crystal; space group; theory; result
NdPd2Si2 (neodymium palladium silicide); I4/mmm; DFT (r2SCAN); "neodymium phonon band centre 110 cm-1; palladium phonon band centre 121 cm-1; silicon phonon band centre 285 cm-1"
sodium ferrite; Pna2_1; r²SCAN+U; "sodium phonon band centre 202 cm-1; iron phonon band centre 273 cm-1; oxygen phonon band centre 417 cm-1"
NbN2F5; Imm2; r²SCAN+rVV10; "niobium phonon band centre 260 cm-1; nitrogen phonon band centre 494 cm-1; fluorine phonon band centre 308 cm-1"
Ni2GaO2(BO3); Pbam; r²SCAN+U; "nickel phonon band centre 233 cm-1; gallium phonon band centre 232 cm-1; boron phonon band centre 899 cm-1; oxygen phonon band centre 507 cm-1"
Cu2GaAlSe4; I-42m; DFT (r2SCAN); "copper phonon band centre 122 cm-1; gallium phonon band centre 170 cm-1; aluminum phonon band centre 302 cm-1; selenium phonon band centre 163 cm-1"
VSb3Se8; R-3m; r²SCAN+rVV10; "vanadium phonon band centre 215 cm-1; antimony phonon band centre 125 cm-1; selenium phonon band centre 134 cm-1"
cuprorivaite (Egyptian blue); -; DFT (r2SCAN); "calcium phonon band centre 204 cm-1; copper phonon band centre 224 cm-1; silicon phonon band centre 603 cm-1; oxygen phonon band centre 515 cm-1"
CaMg14CoO16; P4/mmm; r²SCAN+U; "calcium phonon band centre 327 cm-1; magnesium phonon band centre 336 cm-1; cobalt phonon band centre 221 cm-1; oxygen phonon band centre 433 cm-1"
ZnSn(BO3)2; R-3; DFT (r2SCAN); "zinc phonon band centre 164 cm-1; tin phonon band centre 208 cm-1; boron phonon band centre 904 cm-1; oxygen phonon band centre 530 cm-1"
Zn3ScAlO6; R3m; DFT (r2SCAN); "zinc phonon band centre 190 cm-1; scandium phonon band centre 278 cm-1; aluminum phonon band centre 429 cm-1; oxygen phonon band centre 466 cm-1"
Co2MnGe (cobalt manganese germanide); Fm-3m; DFT (r2SCAN); "cobalt phonon band centre 220 cm-1; manganese phonon band centre 240 cm-1; germanium phonon band centre 193 cm-1"
ZnPtTeO6; P42nm; DFT (r2SCAN); "zinc phonon band centre 195 cm-1; platinum phonon band centre 203 cm-1; tellurium phonon band centre 249 cm-1; oxygen phonon band centre 477 cm-1"